Q: What does PBEsol give for orthorhombic Nb2WRh3Al6 (Cmmm, No. 65)?
A: The unit-cell volume (24 atoms) is 348.5 Å³.

Q: What does PBEsol give for tetragonal YSbV2O8 (I-4m2, No. 119)?
A: The unit cell volume is 319.0 Å³ and the number of atoms in the cell is 24.

Task: estimate the PBEsol result for TaWB3 (Cmcm).
Answer: conventional cell volume (Z = 4) 190.4 Å³

Task: estimate the r2SCAN result for tetragonal RhPd9Pt2 (P4/mmm, No. 123).
Answer: conventional cell volume 179.2 Å³ and number of atoms in the cell 12

Q: What does MS-PBEl give for cubic magnesium dioxide?
A: The unit cell volume (Z = 4) is 116.8 Å³.

Task: estimate the HISS result for hexagonal Zr6MnPb2 (P-62m, No. 189).
Answer: unit cell volume 197.7 Å³ and number of formula units Z 1

Task: estimate the r2SCAN result for hexagonal TaNb5N6 (P-6, No. 174).
Answer: cell volume V 137.4 Å³ and number of atoms in the cell 12

Task: estimate the rVV10 result for triclinic As4SO3 (P1, No. 1).
Answer: volume of the unit cell 153.7 Å³ and number of formula units Z 1

Q: What does r2SCAN+U give for cubic Ni31GeO32 (Pm-3m, No. 221)?
A: The unit-cell volume (64 atoms) is 593.3 Å³.

Task: estimate the PBEsol result for orthorhombic TlIn3Br4 (Cmmm, No. 65).
Answer: volume of the unit cell (Z = 2) 551.9 Å³ and volume per atom 34.49 Å³

Q: What does PBEsol give for cubic Cs2CdPbH6 (Fm-3m, No. 225)?
A: The volume of the conventional unit cell is 679.6 Å³, the number of formula units Z is 4 and the volume per atom is 16.99 Å³.

Task: estimate the PBE result for Ga4AsPSb2 (P-4m2).
Answer: volume of the conventional unit cell (16 atoms) 416.0 Å³ and volume per atom 26.00 Å³

Task: estimate the r2SCAN result for tetragonal yttrium vanadate (I41/amd, No. 141).
Answer: cell volume (Z = 4) 319.4 Å³

Task: estimate the r2SCAN result for cubic Cs2SrMgBr6 (Fm-3m, No. 225).
Answer: unit cell volume 1448 Å³ and number of atoms in the cell 40

Task: estimate the PBEsol result for tetragonal InCuGa2Te4 (I-42m, No. 121).
Answer: cell volume 490.2 Å³ and number of atoms in the cell 16

Q: What does MACE-MPA-0 (machine-learned potential) give for CuAuAg4 (C2/m)?
A: The unit cell volume is 205.4 Å³, the number of atoms in the cell is 12 and the volume per atom is 17.12 Å³.

Q: What does r2SCANh give for triclinic BiCu16Ga15Te16S16 (P1, No. 1)?
A: The unit cell volume is 1464 Å³ and the number of formula units Z is 1.

Q: What does r2SCAN give for Au3AgSn2 (Cmcm)?
A: The conventional cell volume (Z = 4) is 527.4 Å³.

Task: estimate the PET-OMat-S (machine-learned potential) result for trigonal ordered In0.75Al0.25As0.5Sb0.5 (P3m1, No. 156).
Answer: unit cell volume (8 atoms) 251.0 Å³

Q: What does r2SCAN give for Sc2CoAuGa4 (Amm2)?
A: The volume of the unit cell (16 atoms) is 263.2 Å³ and the volume per atom is 16.45 Å³.

Q: What does PET-MAD-S 1.6 (machine-learned potential) give for trigonal ScAl2BAs4 (P3m1, No. 156)?
A: The volume of the conventional unit cell is 174.9 Å³, the number of atoms in the cell is 8 and the volume per atom is 21.86 Å³.

Task: estimate the MS2 result for cubic LiHfRhGe (F-43m, No. 216).
Answer: cell volume 234.8 Å³ and number of formula units Z 4

Task: estimate the SevenNet-l3i5 (machine-learned potential) result for cubic Li2InSn (Fm-3m, No. 225).
Answer: unit cell volume 321.0 Å³, number of atoms in the cell 16 and volume per atom 20.06 Å³

Task: estimate the PET-OMat-S (machine-learned potential) result for hexagonal carbon dioxide (P6222, No. 180).
Answer: volume of the unit cell (9 atoms) 74.49 Å³

Q: What does MACE-MPA-0+D3(BJ) (machine-learned potential) give for monoclinic Ga3Te2Se (Cm, No. 8)?
A: The unit cell volume is 663.3 Å³ and the number of atoms in the cell is 24.

Q: What does r2SCANh give for hexagonal Tl3TaO4 (P63/m, No. 176)?
A: The conventional cell volume (Z = 2) is 393.8 Å³ and the volume per atom is 24.61 Å³.

Q: What does PBE+D3(BJ) give for orthorhombic tantalum iridium tetratelluride (Pmn21, No. 31)?
A: The cell volume V (24 atoms) is 606.2 Å³ and the volume per atom is 25.26 Å³.

Task: estimate the r2SCAN+rVV10 result for Na2HoPuTe4 (P2/m).
Answer: cell volume 252.6 Å³ and number of atoms in the cell 8

Q: What does SevenNet-0+D3(BJ) (machine-learned potential) give for Sr2TiSnO6 (I4/m)?
A: The unit cell volume (20 atoms) is 254.4 Å³.

Task: estimate the r2SCAN result for Hf4V3C3Cl7F (P3m1).
Answer: unit cell volume 322.7 Å³, number of formula units Z 1 and volume per atom 17.93 Å³

Q: What does r2SCAN give for SnPbSi2Ge4 (I-4)?
A: The volume of the unit cell (Z = 2) is 402.7 Å³.

Task: estimate the PBEsol result for orthorhombic sodium niobium oxide (Amm2, No. 38).
Answer: volume of the conventional unit cell (10 atoms) 123.5 Å³